Simulation summary

When Sn$_2$VS$_4$Se$_2$ (space group C2/m, #12) is calculated with r2SCAN+D3(BJ), the unit-cell volume (18 atoms) is 407.7 Å³ and the volume per atom is 22.65 Å³.
We ran LAK on CdSe (space group P6$_3$/mmc, #194) and found that its volume of the unit cell is 98.98 Å³, its number of formula units Z is 2 and its volume per atom is 24.74 Å³.
When ErNiGa (space group Pnma) is calculated with r2SCAN, the unit cell volume (12 atoms) is 206.6 Å³.
When Ag7In (space group Fmmm) is calculated with MACE-MPA-0 (machine-learned potential), the cell volume is 591.7 Å³, the number of atoms in the cell is 32 and the volume per atom is 18.49 Å³.
We ran HSE06 on PbCa$_2$ (space group Fm$\bar{3}$m, #225) and found that its unit-cell volume is 441.4 Å³ and its number of formula units Z is 4.
When K2InBiI5Br (space group P1) is calculated with HSE06, the unit-cell volume (10 atoms) is 467.7 Å³.
We ran r2SCAN on Ir$_3$SrB$_2$ (space group P6/mmm, #191) and found that its conventional cell volume (Z = 1) is 82.14 Å³ and its volume per atom is 13.69 Å³.
When NbTiSi (space group I4/mmm) is calculated with PET-OMat-S (machine-learned potential), the unit cell volume is 190.9 Å³ and the number of formula units Z is 4.
We ran r2SCAN on ZnLu$_2$S$_4$ (space group Fd$\bar{3}$m, #227) and found that its unit cell volume is 1254 Å³ and its number of formula units Z is 8.
We ran PBEsol on Ni$_2$Fe$_3$Si$_3$ (space group P6$_3$/mcm, #193) and found that its unit cell volume is 175.4 Å³, its number of atoms in the cell is 16 and its volume per atom is 10.96 Å³.
When TiO$_2$ (space group P4$_2$/nmc, #137) is calculated with AM05, the unit cell volume is 58.21 Å³ and the number of atoms in the cell is 6.
We ran r2SCAN on CsRbSr2Cl6 (space group Amm2) and found that its unit cell volume is 665.5 Å³ and its number of formula units Z is 2.
When InYI$_6$ (space group C2, #5) is calculated with HSE06+D3, the unit cell volume is 694.1 Å³ and the number of formula units Z is 2.
When VTaTe$_2$ (space group R$\bar{3}$m, #166) is calculated with PBEsol, the conventional cell volume (hexagonal axes, 12 atoms) is 229.9 Å³.
We ran r2SCAN on ordered PdSn$_{0.5}$Ge$_{0.5}$ (space group Pmc2$_1$, #26) and found that its conventional cell volume is 143.3 Å³, its number of atoms in the cell is 8 and its volume per atom is 17.91 Å³.
We ran PBEsol on InSc$_2$Cu$_3$O$_6$ (space group C2/m, #12) and found that its volume of the unit cell is 310.4 Å³, its number of atoms in the cell is 24 and its volume per atom is 12.93 Å³.